Computed values

| compound | space group | method | remark | result |
|---|---|---|---|---|
| Au2H2SeS | #8 | r2SCAN+D3(BJ) | doubtful: it relaxed to a cell whose proportions differ from the given one's by over 8% | unit cell volume (Z = 2) 230.4 Å³ |
| LaBiOSe2 | #11 | r2SCAN+rVV10 | - | unit cell volume 249.0 Å³; number of formula units Z 2 |
| ZrCoSi2 | #31 | DFT (PBE) | - | volume of the conventional unit cell 114.4 Å³; number of formula units Z 2; volume per atom 14.30 Å³ |
| YbPd2Pb2 | I4/mmm | PET-OMat-S (machine-learned potential) | doubtful: it relaxed to a cell whose proportions differ from the given one's by over 8% | volume of the unit cell (Z = 2) 244.2 Å³; volume per atom 24.42 Å³ |
| Y2O3 (yttrium(III) oxide) | #167 | r2SCAN meta-GGA | - | unit-cell volume (hexagonal axes) 437.0 Å³; number of atoms in the cell 30 |
| cubic antiperovskite Ca3SbN | - | r2SCAN meta-GGA | - | unit cell volume 113.8 Å³; number of atoms in the cell 5 |
| HfZrAlN3 | #107 | PET-OMAD-S (machine-learned potential) | - | volume of the unit cell (12 atoms) 128.8 Å³; volume per atom 10.73 Å³ |
| SbSeBr (antimony selenide bromide) | #156 | MACE-MPA-0+D3(BJ) (machine-learned potential) | - | unit-cell volume 91.55 Å³; number of formula units Z 1 |
| ZrTi2O5 | #63 | r2SCAN+U | - | cell volume (32 atoms) 411.2 Å³ |
| Cu3Te2 | P4mm | r2SCAN meta-GGA | - | unit cell volume (5 atoms) 98.00 Å³ |
| ordered Hf0.5Zr0.5Se2 | #12 | PBE+D3(BJ) | - | cell volume 581.8 Å³; number of atoms in the cell 24; volume per atom 24.24 Å³ |
| Y3MnAl3Pb2 | #189 | MACE-MPA-0 (machine-learned potential) | - | conventional cell volume (Z = 1) 204.7 Å³; volume per atom 22.74 Å³ |